Simulation summary

We ran r2SCAN on CaZn2IrO6 (space group C2/c) and found that its shortest Ir–O bond length is 1.90 Å, its shortest Zn–O bond length is 1.93 Å and its shortest Ca–O bond length is 2.27 Å.

We ran r²SCAN+U on BaFe(SeO$_4$)$_2$ (space group #2) and found that its shortest Se–O bond length is 1.65 Å, its shortest Fe–O bond length is 2.12 Å and its shortest Ba–O bond length is 2.94 Å.

When GaCr2V2Se8 (space group Imm2) is calculated with r2SCAN, the shortest Ga–Se bond length is 2.42 Å, the shortest V–Se bond length is 2.44 Å and the shortest Cr–Se bond length is 2.47 Å.

We ran r²SCAN+U+rVV10 on CsZnMnCl$_5$ (space group #15) and found that its shortest Zn–Cl bond length is 2.27 Å, its shortest Mn–Cl bond length is 2.42 Å and its shortest Cs–Cl bond length is 3.31 Å.

We ran r²SCAN+U+rVV10 on dichromium pentoxide (space group #59) and found that its shortest Cr–O bond length is 1.55 Å.

We ran r2SCAN on Ca$_4$AgGa (space group #123) and found that its shortest Ca–Ga bond length is 3.16 Å and its shortest Ca–Ag bond length is 3.18 Å.

We ran r2SCAN on ZrNbB4 (space group P6/mmm) and found that its B–B nearest-neighbor distance is 1.81 Å, its shortest Nb–B bond length is 2.45 Å and its shortest Zr–B bond length is 2.53 Å.

When C12H10Cl2HgN4 (space group P-1) is calculated with r²SCAN+rVV10, the shortest C–H bond length is 1.08 Å, the N–N nearest-neighbor distance is 1.30 Å, the shortest C–N bond length is 1.34 Å and the shortest Hg–Cl bond length is 2.36 Å.

When Y$_2$Pt$_2$Au (space group #127) is calculated with r2SCAN, the shortest Y–Pt bond length is 2.81 Å and the shortest Pt–Au bond length is 2.97 Å.

We ran r²SCAN+rVV10 on C$_6$H$_9$O$_9$P$_3$ (space group #2) and found that its shortest H–O bond length is 1.00 Å, its shortest C–H bond length is 1.08 Å, its C–C nearest-neighbor distance is 1.39 Å and its shortest P–O bond length is 1.50 Å.

When Tl2Ag5F12 (space group P-1) is calculated with r2SCAN, the shortest Ag–F bond length is 2.07 Å and the shortest Tl–F bond length is 2.14 Å.

When Ni$_8$Rh$_6$Zn (space group #2) is calculated with r2SCAN, the shortest Ni–Rh bond length is 2.50 Å, the Ni–Ni nearest-neighbor distance is 2.54 Å and the shortest Rh–Zn bond length is 2.58 Å.